| Compound | Symmetry | Method | Remark | Result |
|---|---|---|---|---|
| RbMgCl3 | P63/mmc | r2SCAN+rVV10 | - | unit cell volume 257.1 Å³; number of formula units Z 2 |
| SnReS4 | Pmma | PBEsol | doubtful: the cells may differ in a second way, such as a distortion that only some of them made, so their differences needn't come from the stated change | unit cell volume (Z = 2) 235.2 Å³ |
| InHf$_{2}$GeTe$_{2}$ | P6$_{3}$/mmc, #194 | r2SCAN | - | unit cell volume 310.1 Å³; number of atoms in the cell 12; volume per atom 25.84 Å³ |
| LaAg2Zn | R-3m | PBEsol | - | volume of the unit cell (hexagonal axes, 12 atoms) 261.5 Å³; volume per atom 21.80 Å³ |
| CuMgBeInTe4 | I-4 | r2SCAN+rVV10 | - | cell volume V 457.0 Å³; number of atoms in the cell 16; volume per atom 28.56 Å³ |
| monoclinic BaBiO3 | C2/m | MACE-MPA-0 (machine-learned potential) | - | cell volume (Z = 4) 343.8 Å³ |
| Cd$_{3}$HgS$_{4}$ | Amm2, #38 | Stillinger-Weber (force field) | - | cell volume V 398.6 Å³; number of formula units Z 2; volume per atom 24.91 Å³ |
| SrGe$_{2}$Br$_{4}$ | P$\bar{3}$m1, #164 | r2SCAN+rVV10 | - | cell volume (7 atoms) 231.0 Å³ |
| Ca$_{3}$MgO$_{4}$ | Pm$\bar{3}$m, #221 | r2SCAN | - | unit cell volume 102.8 Å³; number of formula units Z 1 |
| Heusler MnPd2Ge | Fm-3m | HSE06 | - | unit-cell volume (Z = 4) 240.2 Å³ |
| InGa$_{2}$Al$_{2}$P$_{5}$ | I$\bar{4}$m2, #119 | r2SCAN | - | conventional cell volume 426.2 Å³; number of atoms in the cell 20 |
| GaIn$_{3}$As$_{2}$BiSb | Cm, #8 | PBEsol | - | volume of the conventional unit cell (16 atoms) 488.6 Å³; volume per atom 30.54 Å³ |